Calculated properties

Task: estimate the PBE result for Ti2NBr [P-6m2].
Answer: cell volume 55.01 Å³, number of formula units Z 1 and volume per atom 13.75 Å³

Task: estimate the r²SCAN+SOC result for TaHfMo2P4 [Pmm2].
Answer: volume of the conventional unit cell (8 atoms) 124.7 Å³

Task: estimate the PBEsol result for B2 ScRu.
Answer: conventional cell volume (2 atoms) 31.76 Å³

Task: estimate the r2SCAN result for B2 LuIr [Pm-3m].
Answer: unit-cell volume 37.30 Å³ and number of formula units Z 1

Q: What does r2SCAN give for cesium silver bismuth bromide (Cs2AgBiBr6) [Fm-3m]?
A: The conventional cell volume is 1458 Å³, the number of formula units Z is 4 and the volume per atom is 36.45 Å³.

Q: What does PBE give for CdZnSe2 [P3m1]?
A: The unit cell volume is 106.0 Å³ and the number of formula units Z is 1.

Task: estimate the PBE+U result for Ca3Ti2VO9 [Cmcm].
Answer: unit cell volume 708.6 Å³ and number of formula units Z 4

Task: estimate the r2SCAN result for B1 silver chloride.
Answer: unit-cell volume (8 atoms) 170.5 Å³ and volume per atom 21.31 Å³

Task: estimate the r2SCAN result for TiAgIn2 [P4/mmm].
Answer: unit-cell volume (Z = 1) 77.40 Å³

Q: What does r²SCAN+rVV10 give for Ba3OS2 [C2/c]?
A: The unit cell volume is 1449 Å³ and the number of formula units Z is 8.

Task: estimate the PBEsol result for LuCuO3 [R-3c].
Answer: cell volume V (hexagonal axes) 309.4 Å³, number of formula units Z 6 and volume per atom 10.31 Å³

Q: What does r2SCAN give for Sc4SnS2 [Cmcm]?
A: The unit-cell volume (28 atoms) is 574.6 Å³ and the volume per atom is 20.52 Å³.

Q: What does PBEsol give for Hf6GaSb2 [P-62m]?
A: The cell volume is 185.3 Å³ and the number of atoms in the cell is 9.

Q: What does r2SCAN give for Nd2Ir [Pnma]?
A: The conventional cell volume (12 atoms) is 320.4 Å³.

Task: estimate the PBEsol result for HgZrCO [P3m1].
Answer: conventional cell volume 68.16 Å³ and number of formula units Z 1

Q: What does r2SCAN give for Pd16Se7 [I-43m]?
A: The conventional cell volume (46 atoms) is 793.0 Å³.